Calculated properties

LaAsSe (Pnma, No. 62) | HSE06 | theoretical least direct gap 0.98 eV
Cs2K2HgAs2 (R-3m, No. 166) | r²SCAN + spin-orbit coupling | valence spin splitting 0.00 meV | valence spin splitting coefficient α 0.00 eV Å | conduction spin splitting 0.00 meV | conduction spin splitting coefficient α 0.00 eV Å
cubic LiCl (100)/tetragonal AgInSe2 (110) interface | r²SCAN+rVV10 | work of separation 0.178 J/m² | shortest distance across 2.77 Å | interface dipole -0.441 eV
NbCuAl2 (P4/mmm, No. 123), neutral V_Al, 32-atom cell | PBEsol | density of states within about 0.4 eV of the Fermi level 0.359 states/eV per atom
LuNpO4 (P4/mmm, No. 123) | r²SCAN | nearest neighbours (Np–O) 2.26 Å | nearest neighbours (Lu–O) 2.31 Å
AgCd2InSe4 (I-42m, No. 121), Y_Cd | r²SCAN+rVV10 with HSE06 band edges | transition level above valence band (+1/0) 1.18 eV | transition level below conduction band (+1/0) 0.01 eV
double perovskite Sr2IrCuO6 | r²SCAN (remark: not the ground state) | formation energy -1.81 eV per atom
Co2MnAl (P4/mmm, No. 123) | HSE12s (remark: doubtful) | lowest optical phonon at the zone centre (negative if imaginary) 131.7 cm⁻¹
Cu4Cd2Ge2SeSTe6 (Cm, No. 8), +1.5% biaxial strain in the (001) plane | PET-MAD-S 1.6+D3(BJ) (machine-learned potential) | energy relative to the unstrained cell 3.431 meV/atom | mean in-plane stress, positive in tension 1.367 GPa
monoclinic Cu2SiS3 (Cc, No. 9), p-type conduction | HSE06 + spin-orbit coupling | Seebeck coefficient at 900 K (doping 1e+18 per cm³) 688 μV/K | Seebeck coefficient at 900 K (doping 1e+19 per cm³) 490 μV/K | Seebeck coefficient at 900 K (doping 1e+20 per cm³) 300 μV/K | Seebeck coefficient at 900 K (doping 1e+21 per cm³) 153 μV/K
Ba4Y2Cu6O13 (Pmmm, No. 47) | r²SCAN | thermal expansion at 300 K (a) 6.0 ppm/K | thermal expansion at 300 K (b) 11.2 ppm/K | thermal expansion at 300 K (c) 26.0 ppm/K
Ni3IrTe8 (C2/m, No. 12) | r²SCAN+rVV10 (remark: metallic, and in good metals electrons carry most of the heat) | bulk over shear modulus 1.88 | longitudinal sound speed 3.30 km/s | transverse sound speed 1.84 km/s | mean sound speed 2.05 km/s | Debye temperature 214 K | minimum lattice thermal conductivity 0.48 W/(m K)